DFT results

1. NbKSe2 (space group P2_1/m): r²SCAN+rVV10 shear elastic modulus 34 GPa, elastic modulus 86 GPa
2. Cr3Si-type SnMo3: r²SCAN shear elastic modulus 111 GPa, elastic modulus 286 GPa, Poisson ratio (ν) 0.29, density ρ 10.2 g/cm³, bulk modulus of elasticity 230 GPa, A^U 0.20
3. CuAsS (space group R-3m): r²SCAN+rVV10 shear elastic modulus 21.5 GPa, elastic modulus 55.8 GPa, Poisson ratio (ν) 0.30, density ρ 5.07 g/cm³, bulk modulus of elasticity 39.5 GPa, A^U 1.6; vs experiment: CuAsS (lautite, Pna21): density = 4.9 g/cm³
4. Sc7Cr8RhTe8O48 (space group P-1): r²SCAN+U shear elastic modulus 99 GPa, elastic modulus 252 GPa
5. Cr2BaP2 (space group I4/mmm): r²SCAN shear elastic modulus 38 GPa, elastic modulus 94 GPa
6. SnV6As (space group Pm-3): r²SCAN shear elastic modulus 90.2 GPa, elastic modulus 233 GPa, Poisson ratio (ν) 0.29, density ρ 7.39 g/cm³, bulk modulus of elasticity 189 GPa, A^U 0.40
7. Y3Rh2Si2 (space group Pbcm): r²SCAN shear elastic modulus 46.1 GPa, elastic modulus 120 GPa, Poisson ratio (ν) 0.30, density ρ 6.18 g/cm³, bulk modulus of elasticity 100 GPa, A^U 0.23
8. NiSrBa3 (space group Cc): r²SCAN+rVV10 shear elastic modulus 7.2 GPa, elastic modulus 17.9 GPa, Poisson ratio (ν) 0.23, density ρ 3.75 g/cm³, bulk modulus of elasticity 11.2 GPa, A^U 0.63
9. RuNbAs (space group F-43m): r²SCAN shear elastic modulus 74.0 GPa, elastic modulus 197 GPa, Poisson ratio (ν) 0.33, density ρ 8.54 g/cm³, bulk modulus of elasticity 198 GPa, A^U 0.14
10. WCrCa2O6 (space group P-1): r²SCAN+U shear elastic modulus 76.6 GPa, elastic modulus 202 GPa, Poisson ratio (ν) 0.32, density ρ 5.98 g/cm³, bulk modulus of elasticity 182 GPa, A^U 1.2
11. Co3CaSi7 (space group R-3c): r²SCAN shear elastic modulus 101 GPa, elastic modulus 248 GPa, Poisson ratio (ν) 0.23, density ρ 4.73 g/cm³, bulk modulus of elasticity 153 GPa, A^U 0.18
12. SnPbTe2 (space group R-3m): r²SCAN+rVV10 shear elastic modulus 29.7 GPa, elastic modulus 73.2 GPa, Poisson ratio (ν) 0.23, density ρ 7.32 g/cm³, bulk modulus of elasticity 45.5 GPa, A^U 2.4